formula, symmetry, system, method, result
Cr4BC, P4/mbm, 2 + 2 superlattice, DFT (r2SCAN), heat of formation -0.02 eV atom⁻¹
Ni5Zn3, Cmmm, -, DFT (r2SCAN), distance between the nearest nickel and zinc atoms 2.44 angstrom; closest Ni–Ni contact distance 2.48 angstrom